{"compound": "CaU2O7", "space_group": "R-3m", "method": "r²SCAN shifted to the HSE06 gap", "refractive index at long wavelengths": 2.47, "electronic permittivity": 6.08, "refractive index at 589 nm": 2.62, "birefringence at long wavelengths": 0.058, "birefringence at 589 nm": 0.128, "Abbe number": 11}
{"compound": "La2Cu3Ga4Ge", "space_group": "P-4m2", "method": "r2SCAN", "density of states within about 0.4 eV of the Fermi level [states/eV per atom]": 0.377}
{"compound": "Fe", "space_group": "Fm-3m", "system": "+1.5% uniaxial strain along [111], other dimensions held", "method": "WC", "remark": "doubtful: differences from other cells or methods may come from unequal k-meshes, smearings or other settings", "largest spin moment on one atom [μB]": 0.444, "lab value": "unstrained Fe (fcc, Fm-3m): ordered moment 0.7 μB (for Fe, metastable fcc phase)"}
{"compound": "trigonal CsBiVI6 (cesium bismuth vanadium iodide)", "space_group": "P312", "method": "r²SCAN+U+rVV10", "other spins edge below the valence band top [eV]": 0.80, "other spins edge above the conduction band bottom [eV]": 0.01}